Simulation summary

Compound	Space group	Case	Method	Result
BaRu₂BP	I4mm	neutral Oᵢ, 25-atom supercell, elemental reference states	r2SCAN	formation enthalpy -3.69 eV
Mg8PtGa2	C2/m	-	r2SCAN	DOS(EF) 0.27 per eV per atom
Sn₂TeSe₆	C2/m	two-dimensional structure, 1-layer slab	rVV10	energy of cleavage 0.37 J m⁻²
Li₂Zn₃Ge₃P₄S₄	P4̄	-	HSE06	E_form -0.63 eV per atom